Computed values

Q: What does MACE-MPA-0 (machine-learned potential) give for ordered Sn0.25Ge0.75 [R-3]?
A: The unit cell volume (hexagonal axes, 24 atoms) is 580.9 Å³.

Q: What does r2SCAN meta-GGA give for ScPt2Ge [Cmcm]?
A: The unit-cell volume is 266.2 Å³ and the number of atoms in the cell is 16.

Q: What does MACE-MPA-0+D3(BJ) (machine-learned potential) give for Zr2SO [P-6m2]?
A: The unit-cell volume (Z = 1) is 62.06 Å³.

Task: estimate the r2SCAN meta-GGA result for L12 Cu3Ag [Pm-3m].
Answer: unit cell volume (4 atoms) 51.76 Å³ and volume per atom 12.94 Å³

Task: estimate the r2SCAN meta-GGA result for Sr4Zn [Cmcm].
Answer: unit cell volume (20 atoms) 942.4 Å³

Task: estimate the SevenNet-l3i5 (machine-learned potential) result for Cu3HgTe4 [P-43m].
Answer: unit-cell volume 198.1 Å³ and number of atoms in the cell 8

Q: What does MACE-MPA-0 (machine-learned potential) give for NbSi3C4 [P3m1]?
A: The unit cell volume (Z = 1) is 92.29 Å³.

Q: What does DFT (PBEsol) give for C1b MnPtSb?
A: The cell volume V is 231.6 Å³, the number of formula units Z is 4 and the volume per atom is 19.30 Å³.